Q: What does DFT (r2SCAN) give for VCr2Pt9 [P4/mmm, tetragonal]?
A: The Vzz at the V nucleus is -1.72 ×10²¹ V/m², the asymmetry parameter η of the V EFG tensor is 0.00, the magnitude of CQ(V) is 2.16 MHz, the highest V NQR frequency is 0.463 MHz, the Vzz at the Cr nucleus is -0.30 ×10²¹ V/m² and the asymmetry parameter η of the Cr EFG tensor is 0.00.